DFT results

TASK gives Mg2GaAsN4 in Pmn21 a theoretical direct–fundamental bandgap difference (TASK) of 0.00 eV. TASK predicts that PtSnS in Pca2$_1$, #29 has a theoretical direct–fundamental bandgap difference (TASK) of 0.13 eV.